Simulation summary

| Crystal | Symmetry | Case | Method | Remark | Final-state energy E_FS for N2 dissociation (adjacent fragments, RPBE) [eV] |
|---|---|---|---|---|---|
| orthorhombic La4GaTe3 | Cmmm, #65 | (010) surface plane | RPBE | on the La2GaTe side of (010), next to Ga and La | -2.68 |